{"formula": "Gd2SeBr2", "sg": "R-3m", "xc": "r2SCAN+D4", "net moment per formula unit [μB]": 0.00}
{"formula": "Ti₂Ta₆O₁₁", "sg": "P-3m1, #164", "xc": "r2SCAN+U", "total magnetic moment per formula unit [μ_B]": 0.00}
{"formula": "YCoSi", "sg": "Pnma, #62", "xc": "r²SCAN", "magnetic moment per formula unit [μB]": 0.00}
{"formula": "Zr₂CrAl₃", "sg": "P6₃/mmc, #194", "xc": "r²SCAN", "total spin moment per formula unit [μB]": 2.37}
{"formula": "KNaTaNbO₆", "sg": "P4₂mc, #105", "xc": "r²SCAN", "total spin moment [μB/formula unit]": 0.00}
{"formula": "Ni₄GeSi₃", "sg": "Pm, #6", "xc": "r²SCAN", "net moment [μB/formula unit]": 0.00}
{"formula": "GaTi2VO8", "sg": "Cmce", "xc": "r2SCAN+rVV10", "magnetic moment [μB/formula unit]": 0.00}
{"formula": "La₂Mn₂N₃Cl₃", "sg": "P-6m2, #187", "xc": "PBEsol", "remark": "another spin order may be lower", "total moment μ_tot [μB per formula unit]": 7.36}
{"formula": "FeMn₂PtNi₄", "sg": "P4mm, #99", "xc": "PBE", "remark": "another spin order may be lower", "magnetic moment [μB per formula unit]": 12.58}
{"formula": "BaSrHf₂N₄", "sg": "P2₁, #4", "xc": "r²SCAN", "total magnetic moment per formula unit [μB]": 0.00}
{"formula": "LiTlO2", "sg": "P-3m1", "xc": "r2SCAN+rVV10", "total spin moment [μB/formula unit]": 0.00}
{"formula": "Hf₅Zr₇Fe₂Ni₂", "sg": "C2, #5", "xc": "r²SCAN", "remark": "another spin order may be lower", "net magnetic moment [μB per formula unit]": 1.87}
{"formula": "NaCuAsO₄", "sg": "I-4, #82", "xc": "HSE06", "remark": "another spin order may be lower", "magnetic moment per formula unit [μB]": 1.00}
{"formula": "VAu₅", "sg": "P2/m, #10", "xc": "LDA (VWN)", "magnetic moment per formula unit [μB]": 0.00}
{"formula": "Ag3Cd3In", "sg": "Ama2", "xc": "PBEsol", "magnetic moment per formula unit [μB]": 0.00}
{"formula": "KNa₂PS₄", "sg": "I-42m, #121", "xc": "r2SCAN+rVV10", "magnetic moment [μB per formula unit]": 0.00}
{"formula": "PbRe₂O₆", "sg": "R-3m, #166", "xc": "r²SCAN", "remark": "the magnetic order is undecided", "magnetic moment [μB per formula unit]": 0.00}
{"formula": "Ba₈Bi₄O₃", "sg": "C2, #5", "xc": "r2SCAN+rVV10", "total magnetic moment [μB per formula unit]": 1.00}
{"formula": "CrFeTe2", "sg": "Imm2", "xc": "PBE", "remark": "another spin order may be lower", "total spin moment [μB per formula unit]": 6.09}
{"formula": "Sr₃CaTi₄O₁₂", "sg": "C2, #5", "xc": "r2SCAN+rVV10", "net magnetic moment [μB/formula unit]": 0.00}
{"formula": "Ba₃Sr₂InAl₅", "sg": "P-6m2, #187", "xc": "r²SCAN", "total magnetic moment [μB per formula unit]": 0.00}
{"formula": "Rb₄UNp₃S₈", "sg": "R-3m, #166", "xc": "r2SCAN+rVV10", "net magnetic moment [μB/formula unit]": 0.00}
{"formula": "Sc₅Hf₂Ta₃Os₁₀", "sg": "Immm, #71", "xc": "r²SCAN", "magnetic moment [μB/formula unit]": 0.00}
{"formula": "Ba₂CrF₆", "sg": "Cmce, #64", "xc": "PBEsol+U", "net magnetic moment [μB/formula unit]": 4.00}
{"formula": "nickel(III) chloride", "sg": "R-3c, #167", "xc": "PBEsol", "total magnetic moment [μB/formula unit]": 0.74}
{"formula": "NaCuFe₂Se₃S", "sg": "P1, #1", "xc": "r²SCAN", "magnetic moment per formula unit [μB]": 0.00}
{"formula": "Cs₂KNiF₆", "sg": "Fm-3m, #225", "xc": "r²SCAN", "remark": "the magnetic order is undecided", "net moment per formula unit [μB]": 1.0}
{"formula": "Pd2Mn3O8", "sg": "R-3m", "xc": "PBE+U", "net moment [μB/formula unit]": 0.00}
{"formula": "Bi₄Co₆O₁₉", "sg": "R3, #146", "xc": "r2SCAN+U", "net magnetic moment [μB per formula unit]": 8.00}
{"formula": "K₂CuBr₂Cl₂", "sg": "I4/mmm, #139", "xc": "r2SCAN+rVV10", "remark": "the magnetic order is undecided", "total moment μ_tot [μB per formula unit]": 0.93}
{"formula": "Hg2SiSe4", "sg": "Pc", "xc": "r2SCAN+rVV10", "total magnetic moment per formula unit [μ_B]": 0.00}
{"formula": "Ba4ZnCuO6", "sg": "C2/m", "xc": "DD-RSH-CAM", "remark": "another spin order may be lower", "total spin moment [μB per formula unit]": 1.00}